DFT results

Task: estimate the MACE-MPA-0 (machine-learned potential) result for CoLa$_2$P$_2$Se in P$\bar{6}$m2, no. 187.
Answer: volume of the conventional unit cell (Z = 1) 189.7 Å³

Task: estimate the MACE-MPA-0+D3(BJ) (machine-learned potential) result for HfSSe in P3m1, no. 156.
Answer: volume of the conventional unit cell (3 atoms) 68.22 Å³ and volume per atom 22.74 Å³

Task: estimate the r2SCAN result for BiInNa$_2$Cl$_6$ in R3, no. 146.
Answer: volume of the conventional unit cell (hexagonal axes) 871.7 Å³ and number of atoms in the cell 30

Q: What does r2SCAN give for Bi$_2$AuPt in P$\bar{3}$m1, no. 164?
A: The volume of the conventional unit cell is 98.15 Å³ and the number of formula units Z is 1.

Task: estimate the r2SCAN result for Ta$_3$Nd$_2$LaO$_{12}$ in Cmc2$_1$, no. 36.
Answer: volume of the conventional unit cell 971.3 Å³ and number of atoms in the cell 72

Q: What does LDA give for LaNiGe3 in I4mm?
A: The volume of the conventional unit cell is 178.4 Å³ and the number of atoms in the cell is 10.

Q: What does PET-OMAD-S (machine-learned potential) give for InGa2BSb3P in Cm?
A: The volume of the conventional unit cell (Z = 2) is 396.2 Å³.

Task: estimate the rev-vdW-DF2 result for Ac2BiI2 in R-3m.
Answer: volume of the conventional unit cell (hexagonal axes) 646.8 Å³ and number of formula units Z 3